Calculated properties

MgCdSn2As4 [I-4] by r2SCAN+SOC (remark: The undoped crystal's own electrons and holes change the coefficient by 10 μV/K or more up to 10¹⁸ per cm³ at 600 K and up to 10¹⁹ at 900 K, and the second set's often at heavier doping and lower temperature too. Those values, of which some even have their sign reversed, hang on the gap, and on giving electrons and holes the same relaxation time. r2SCAN usually makes a gap too narrow. HSE06 gives these bands a gap of 0.80 eV) -> undoped carriers of each sign (300 K) 1.2e+14 per cm³, undoped carriers of each sign (600 K) 5.7e+16 per cm³, undoped carriers of each sign (900 K) 6.3e+17 per cm³
Sr3Si2P4 [C2/c, No. 15] by r2SCAN+SOC (remark: The undoped crystal's own electrons and holes change the coefficient by 10 μV/K or more up to 10¹⁸ per cm³ at 900 K, and the second set's often at heavier doping and lower temperature too. Those values hang on the gap, and on giving electrons and holes the same relaxation time. r2SCAN usually makes a gap too narrow. HSE06 gives these bands a gap of 1.56 eV) -> undoped carriers of each sign (600 K) 1e+15 per cm³, undoped carriers of each sign (900 K) 1e+17 per cm³
CaMgSi (calcium magnesium silicide) [Pnma, No. 62] by r2SCAN+SOC (remark: The undoped crystal's own electrons and holes change the coefficient by 10 μV/K or more up to 10¹⁸ per cm³ at 300 K, up to 10¹⁹ at 600 K and up to 10²⁰ at 900 K, and the second set's often at heavier doping and lower temperature too. Those values, of which some even have their sign reversed, hang on the gap, and on giving electrons and holes the same relaxation time. r2SCAN usually makes a gap too narrow. HSE06 gives these bands a gap of 0.29 eV) -> undoped carriers of each sign (300 K) 8.2e+17 per cm³, undoped carriers of each sign (600 K) 1.2e+19 per cm³, undoped carriers of each sign (900 K) 4.1e+19 per cm³
Ba2PdHfO6 [Fm-3m, No. 225] by r2SCAN+SOC (remark: The undoped crystal's own electrons and holes change the coefficient by 10 μV/K or more up to 10¹⁸ per cm³ at 900 K, and the second set's often at heavier doping and lower temperature too. Those values hang on the gap, and on giving electrons and holes the same relaxation time. r2SCAN usually makes a gap too narrow. HSE06 gives these bands a gap of 2.85 eV) -> undoped carriers of each sign (900 K) 1.2e+17 per cm³